## potassium pyrosulfate (space group P1)
HSE06 hybrid DFT results
volume of the conventional unit cell: 188.9 Å³
number of atoms in the cell: 11

## Cu4Al (space group R-3m)
MACE-MPA-0 (machine-learned potential) results
volume of the conventional unit cell (hexagonal axes): 189.6 Å³
number of atoms in the cell: 15

## Y2Ru2Ga (space group Immm)
r2SCAN meta-GGA results
volume of the conventional unit cell: 199.8 Å³
number of formula units Z: 2

## K2OsO2Br4 (space group I4/mmm)
DFT-LDA results
volume of the conventional unit cell (18 atoms): 429.4 Å³

## C12H8N2Te4 (space group P-1)
rVV10 results
volume of the conventional unit cell: 341.6 Å³
number of formula units Z: 1
volume per atom: 13.14 Å³

## MgAl2O4 spinel (space group Fd-3m)
DFT (PBEsol) results
volume of the conventional unit cell: 532.6 Å³
number of atoms in the cell: 56

## Ba4Ag3Ge20 (space group Pm-3n)
vdW-DF2 results
volume of the conventional unit cell (54 atoms): 1493 Å³

## CaCu4Bi2 (space group R-3m)
HSE06 hybrid DFT results
volume of the conventional unit cell (hexagonal axes): 419.1 Å³
number of atoms in the cell: 21

## Pb2SnCd2Te5 (space group R3m)
PET-MAD-S 1.6 (machine-learned potential) results
volume of the conventional unit cell (hexagonal axes): 949.7 Å³
number of formula units Z: 3

## SnGe (space group F-43m)
DFT-LDA results
volume of the conventional unit cell: 226.5 Å³
number of formula units Z: 4
volume per atom: 28.31 Å³

## monoclinic Sr2CaWO6
HSE06 hybrid DFT results
volume of the conventional unit cell: 276.8 Å³
number of formula units Z: 2
volume per atom: 13.84 Å³

## YSc2Au4In (space group R-3m)
r2SCAN meta-GGA results
volume of the conventional unit cell (hexagonal axes, Z = 3): 491.0 Å³
volume per atom: 20.46 Å³

## ordered K0.5Na0.5CrS2 (space group Imma)
DFT (PBE) results
volume of the conventional unit cell: 611.8 Å³
number of atoms in the cell: 32

## BaZrSi3O9 (space group P-6c2)
rigid-ion Morse (force field) results
volume of the conventional unit cell (Z = 2): 411.5 Å³
volume per atom: 14.70 Å³

## lanthanum tantalate (space group P-4m2)
DFT (PBE) results
volume of the conventional unit cell: 76.80 Å³
number of atoms in the cell: 6
volume per atom: 12.80 Å³

## MgSnO3 (space group R32)
PET-OMat-S (machine-learned potential) results
volume of the conventional unit cell (hexagonal axes, 30 atoms): 351.1 Å³